When BaSi6N8 (Imm2, no. 44) is calculated with DFT (r2SCAN) (remark: signs depend on the cell's orientation), the piezoelectric strain constant d15 is -1.4 pC/N, the piezoelectric strain constant d24 is 4.0 pC/N, the piezoelectric strain constant d31 is -2.3 pC/N, the piezoelectric strain constant d32 is 1.6 pC/N and the piezoelectric strain constant d33 is -1.4 pC/N.
When CaY2MoO6 (P1, no. 1) is calculated with r2SCAN+U and HSE06 (remark: signs depend on the cell's orientation), the piezoelectric strain constant d11 is -1.2 pC/N, the piezoelectric strain constant d12 is 2.1 pC/N, the piezoelectric strain constant d13 is -0.6 pC/N, the piezoelectric strain constant d14 is 2.3 pC/N, the piezoelectric strain constant d15 is -2.8 pC/N and the piezoelectric strain constant d16 is 0.7 pC/N.
When Ca2MgP2 (Cmc21, no. 36) is calculated with DFT (r2SCAN) (remark: signs depend on the cell's orientation), the piezoelectric strain constant d15 is 1.0 pC/N, the piezoelectric strain constant d24 is -6.3 pC/N, the piezoelectric strain constant d31 is 1.1 pC/N, the piezoelectric strain constant d32 is -6.9 pC/N and the piezoelectric strain constant d33 is 8.5 pC/N.
When Al2TeSe2 (I41md, no. 109) is calculated with r2SCAN+rVV10 and r2SCAN (remark: signs depend on the cell's orientation), the piezoelectric strain constant d15 is -3.8 pC/N, the piezoelectric strain constant d31 is -1.8 pC/N and the piezoelectric strain constant d33 is 1.9 pC/N.
We ran DFT (r2SCAN) on Ba2ZrTiN4 (P4mm) (remark: signs depend on the cell's orientation) and found that its piezoelectric strain constant d15 is -0.8 pC/N, its piezoelectric strain constant d31 is 4.8 pC/N and its piezoelectric strain constant d33 is -12.9 pC/N.
When LaMg2H7 (P41212, no. 92) is calculated with DFT (r2SCAN) (remark: signs depend on the cell's orientation), the piezoelectric strain constant d14 is -1.3 pC/N.
When lithium iron(III) pyrophosphate (P21, no. 4) is calculated with r2SCAN+U and HSE06 (remark: signs depend on the cell's orientation), the piezoelectric strain constant d34 is 3.7 pC/N and the piezoelectric strain constant d36 is -0.6 pC/N.
We ran DFT (r2SCAN) on Zr3Pd4Sb4 (I-42m, no. 121) (remark: signs depend on the cell's orientation) and found that its piezoelectric strain constant d14 is 1.4 pC/N and its piezoelectric strain constant d36 is 1.5 pC/N.